Q: What does mBEEF give for tetragonal AlInTa$_2$ [I$\bar{4}$m2]?
A: The volume of the unit cell is 140.9 Å³ and the number of formula units Z is 2.

Q: What does r²SCAN give for LaPtAlGe2 [I4mm]?
A: The unit-cell volume (10 atoms) is 201.6 Å³.

Task: estimate the HSE06 result for cubic SSiSr$_3$ [Pm$\bar{3}$m].
Answer: unit cell volume (Z = 1) 172.9 Å³ and volume per atom 34.59 Å³

Q: What does HSE06 give for orthorhombic CdCsLuTe$_3$ [Cmcm]?
A: The unit cell volume is 910.3 Å³, the number of atoms in the cell is 24 and the volume per atom is 37.93 Å³.